First-principles data

Calculations on Pb on Bi's site in Rb3Ac2BiS6 (C2/m) (in the growth that favours it most) with r2SCAN+rVV10 with HSE06 band edges yield a formation energy with Fermi level at valence band top (charge +1) of 0.00 eV, a formation energy with Fermi level at valence band top (charge 0) of 0.55 eV and a formation energy with Fermi level at valence band top (charge -1) of 1.48 eV.
With r2SCAN with HSE06 band edges, we obtain for V on Ge's site in Bi12GeO20 (I23) (in the growth that favours it most) (remark: further charges may be stable) a formation energy with Fermi level at valence band top (charge +1) of -2.82 eV.
With r2SCAN with HSE06 band edges, we obtain for interstitial F in fluorite calcium fluoride (under the most favorable growth conditions for the defect) a formation energy with Fermi level at valence band top (charge +1) of 1.18 eV, a formation energy with Fermi level at valence band top (charge 0) of 1.99 eV and a formation energy with Fermi level at valence band top (charge -1) of 4.03 eV.
With r2SCAN with HSE06 band edges, we obtain for the S vacancy in monoclinic BaPd2S4 (P21/m) (at (0.8, 0.25, 0.51), Wyckoff 2e, for the growth condition that minimizes the defect's E_f) a formation energy with Fermi level at valence band top (charge +2) of 0.91 eV, a formation energy with Fermi level at valence band top (charge +1) of 0.04 eV and a formation energy with Fermi level at valence band top (charge 0) of 0.59 eV.
Calculations on a Mg-on-In substitution in rhombohedral CdIn4As4S (R3m) (under growth conditions most conducive to the defect, on the 3a site at (0, 0, 0.4)) with r2SCAN+rVV10 with HSE06 band edges yield a formation energy with Fermi level at valence band top (charge 0) of 1.06 eV and a formation energy with Fermi level at valence band top (charge -1) of 1.09 eV.
Calculations on interstitial H in Cs2GeCl6 (Fm-3m) (in the growth that favours it most) with r2SCAN+rVV10 with HSE06 band edges yield a formation energy with Fermi level at valence band top (charge +1) of -1.16 eV, a formation energy with Fermi level at valence band top (charge 0) of 1.49 eV and a formation energy with Fermi level at valence band top (charge -1) of 4.60 eV.
With r2SCAN with HSE06 band edges, we obtain for the Ge vacancy in orthorhombic Cd2GeP4 (Pnma) (under the most favorable growth conditions for the defect) (remark: further charges may be stable) a formation energy with Fermi level at valence band top (charge +2) of 1.00 eV, a formation energy with Fermi level at valence band top (charge +1) of 1.34 eV, a formation energy with Fermi level at valence band top (charge 0) of 1.59 eV, a formation energy with Fermi level at valence band top (charge -1) of 2.69 eV and a formation energy with Fermi level at valence band top (charge -2) of 3.93 eV.
Calculations on interstitial O in beta-hafnium molybdate (C2/c) (under the most favorable growth conditions for the defect) with r2SCAN with HSE06 band edges yield a formation energy with Fermi level at valence band top (charge 0) of 2.37 eV, a formation energy with Fermi level at valence band top (charge -1) of 6.35 eV and a formation energy with Fermi level at valence band top (charge -2) of 8.84 eV.
Calculations on a F-on-S substitution in orthorhombic Ba2BiInS5 (Cmc21) (under growth conditions most conducive to the defect, on the 4a site at (0, 0.5, 0.91)) with r2SCAN+rVV10 with HSE06 band edges yield a formation energy with Fermi level at valence band top (charge +1) of -0.28 eV and a formation energy with Fermi level at valence band top (charge -1) of 3.32 eV.
Calculations on the O vacancy in orthorhombic ZnPt3O6 (Cmmm) (8p site at (0.21, 0.37, 0), in equilibrium with the host's decomposition products) with r2SCAN with HSE06 band edges (remark: further charges may be stable) yield a formation energy with Fermi level at valence band top (charge 0) of 1.38 eV and a formation energy with Fermi level at valence band top (charge -1) of 1.89 eV.
With r2SCAN with HSE06 band edges, we obtain for a H interstitial defect in monoclinic Lu2Ti4O11 (C2/c) (under the most favorable growth conditions for the defect) (remark: further charges may be stable) a formation energy with Fermi level at valence band top (charge +1) of -2.60 eV, a formation energy with Fermi level at valence band top (charge 0) of 1.34 eV and a formation energy with Fermi level at valence band top (charge -1) of 6.52 eV.
Calculations on Li on Mg's site in LiNbO3-type MgTiO3 (R3c) (in the growth that favours it most) with r2SCAN with HSE06 band edges yield a formation energy with Fermi level at valence band top (charge 0) of 2.14 eV and a formation energy with Fermi level at valence band top (charge -1) of 3.07 eV.
With r2SCAN+rVV10 with HSE06 band edges, we obtain for F on Te's site in Zn3TeSe2 (Cc) (in the growth that favours it most) a formation energy with Fermi level at valence band top (charge +1) of 0.36 eV, a formation energy with Fermi level at valence band top (charge 0) of 2.46 eV and a formation energy with Fermi level at valence band top (charge -1) of 3.50 eV.
With r2SCAN with HSE06 band edges, we obtain for B on Si's site in Mg2Si (Fm-3m) (in the growth that favours it most) a formation energy with Fermi level at valence band top (charge -1) of 1.69 eV.
With r2SCAN with HSE06 band edges, we obtain for the As vacancy in chalcopyrite magnesium silicon arsenide (under the most favorable growth conditions for the defect) a formation energy with Fermi level at valence band top (charge +3) of 2.05 eV, a formation energy with Fermi level at valence band top (charge +2) of 2.09 eV, a formation energy with Fermi level at valence band top (charge +1) of 2.17 eV, a formation energy with Fermi level at valence band top (charge 0) of 2.85 eV, a formation energy with Fermi level at valence band top (charge -1) of 3.86 eV and a formation energy with Fermi level at valence band top (charge -2) of 5.99 eV.
Calculations on interstitial O in orthorhombic scandium vanadate (Cmcm) (under the most favorable growth conditions for the defect) with r2SCAN with HSE06 band edges yield a formation energy with Fermi level at valence band top (charge +3) of 1.19 eV, a formation energy with Fermi level at valence band top (charge +2) of 0.77 eV, a formation energy with Fermi level at valence band top (charge +1) of 0.96 eV, a formation energy with Fermi level at valence band top (charge 0) of 2.77 eV, a formation energy with Fermi level at valence band top (charge -1) of 5.88 eV and a formation energy with Fermi level at valence band top (charge -2) of 8.62 eV.
Calculations on a Cl-on-S substitution in 2H-tungsten disulphide (P63/mmc) (under the most favorable growth conditions for the defect) with r2SCAN+rVV10 with HSE06 band edges yield a formation energy with Fermi level at valence band top (charge +1) of 0.55 eV and a formation energy with Fermi level at valence band top (charge -1) of 3.18 eV.
Calculations on a Li-on-Zn substitution in orthorhombic barium zinc fluoride (Cmc21) (under the most favorable growth conditions for the defect) with r2SCAN with HSE06 band edges (remark: further charges may be stable) yield a formation energy with Fermi level at valence band top (charge -1) of 2.24 eV.
Calculations on a Cr interstitial defect in sinoite (disilicon dinitride oxide) (under the most favorable growth conditions for the defect) with r2SCAN with HSE06 band edges yield a formation energy with Fermi level at valence band top (charge +3) of -2.73 eV, a formation energy with Fermi level at valence band top (charge +2) of -2.79 eV, a formation energy with Fermi level at valence band top (charge +1) of -0.65 eV, a formation energy with Fermi level at valence band top (charge 0) of 4.69 eV, a formation energy with Fermi level at valence band top (charge -1) of 9.60 eV and a formation energy with Fermi level at valence band top (charge -2) of 15.48 eV.
With r2SCAN with HSE06 band edges, we obtain for a C-on-P substitution in monoclinic Zn2Sn2AsP3 (C2) (2b (0 0.78 0.5), allowed μi giving the lowest defect E_form) a formation energy with Fermi level at valence band top (charge 0) of 2.92 eV and a formation energy with Fermi level at valence band top (charge -1) of 2.94 eV.
Calculations on a F-on-S substitution in rhombohedral Tl3SbS3 (R3m) (under the most favorable growth conditions for the defect) with r2SCAN+rVV10 with HSE06 band edges yield a formation energy with Fermi level at valence band top (charge +1) of -0.60 eV and a formation energy with Fermi level at valence band top (charge -1) of 2.41 eV.
With r2SCAN+rVV10 with HSE06 band edges, we obtain for a F-on-Te substitution in stannite-type Cu2HgSnTe4 (under the most favorable growth conditions for the defect) (remark: further charges may be stable) a formation energy with Fermi level at valence band top (charge +1) of 1.45 eV and a formation energy with Fermi level at valence band top (charge -1) of 2.14 eV.
Calculations on a Co-on-Zr substitution in cubic Mg6ZrO8 (Fm-3m) (under the most favorable growth conditions for the defect) with r2SCAN with HSE06 band edges (remark: The perfect crystal gains by a distortion that a defect or a carrier set off in another calculation, so it is probably unstable at 0 K, and these numbers are for the undistorted form; Its formation energy is below zero at every Fermi level, so either the crystal takes up this defect in bulk, or a competing phase that would limit it isn't listed) yield a formation energy with Fermi level at valence band top (charge +1) of -2.61 eV, a formation energy with Fermi level at valence band top (charge 0) of -1.62 eV, a formation energy with Fermi level at valence band top (charge -1) of 0.89 eV, a formation energy with Fermi level at valence band top (charge -2) of 6.00 eV and a formation energy with Fermi level at valence band top (charge -3) of 12.47 eV.
Calculations on a Tm-on-Pt substitution in orthorhombic Ba4PtTi2O10 (Cmce) (under the most favorable growth conditions for the defect) with r2SCAN with HSE06 band edges (remark: further charges may be stable) yield a formation energy with Fermi level at valence band top (charge -1) of 2.90 eV.